formula; space group; case; functional; H–host binding energy for a single guest atom [eV]; change in cell volume induced by one extra hydrogen atom [Å^3]; Δμ_tot of the cell upon incorporation of a single H atom [μ_B]
Zr3PbO; Cmcm; interstitial H; DFT-r2SCAN; 0.43; 1.0; 0.00